Calculations on the (0001) facet of hexagonal Cu₅Si (P6̄2m, hexagonal) (Cu₂Si termination above 3 Cu) with r²SCAN yield a work function of 4.82 eV. With r²SCAN, we obtain for the (101) facet of tetragonal BaNb₇O₉ (P4/mmm, tetragonal) (2 O termination above Nb₂O₂) a work function of 3.77 eV. Calculations on the (111) facet of cubic Cu₃O₄Y (Pm3̄n, cubic) (Y termination above Cu₃O₄) with r²SCAN yield a work function of 3.31 eV. With GGA-PBEsol, we obtain for the (001) facet of orthorhombic IrSnY (Pnma, orthorhombic) (thickness t = 8.0 Å) a work function of 3.44 eV. With GGA-PBEsol, we obtain for the (112̄0) facet of trigonal S₃SrY₂ (P3̄m1, trigonal) (thickness t = 4.0 Å) a work function of 2.41 eV. With r²SCAN, we obtain for the (10-12) surface of V3AlC2 (P63/mmc) a work function of 3.77 eV. Calculations on the (111) facet of antiperovskite InLa₃O with r²SCAN yield a work function of 3.15 eV. With r2SCAN+rVV10, we obtain for the (110) surface of Te3Se (C2/m) a work function of 4.89 eV. Calculations on a (101) film of TaAl6 (about 8 Å thick ({771} on the underlying cubic axes), with Ga for the outermost Al) with GGA-PBEsol yield a work function of 4.08 eV. Calculations on the (011) facet of orthorhombic Au₃La₄Pd (Pmm2, orthorhombic) (Au termination above Au and La) with r²SCAN yield a work function of 3.72 eV. With r²SCAN, we obtain for the (11-1) surface of La2Ir2In (C2/c) a work function of 3.16 eV. With r²SCAN, we obtain for the (110) facet of tetragonal La₂Si₂Y (P4/mbm, tetragonal) (La termination above Si) a work function of 2.43 eV.